DFT results

r2SCAN+U run on CoAsO4 (space group Imma, orthorhombic) finished: unit cell volume = 257.5 Å³, number of formula units Z = 4
SevenNet-0 (machine-learned potential) run on Li2Nb2N3F3 (space group C2, monoclinic) finished: unit cell volume (Z = 2) = 240.3 Å³, volume per atom = 12.01 Å³
r2SCAN+rVV10 run on Zn8SeS7 (space group P3m1, trigonal) finished: volume of the conventional unit cell = 315.8 Å³, number of formula units Z = 1
HSE06 run on Cu2ZnSiTe2Se2 (space group C2, monoclinic) finished: unit-cell volume (16 atoms) = 387.7 Å³, volume per atom = 24.23 Å³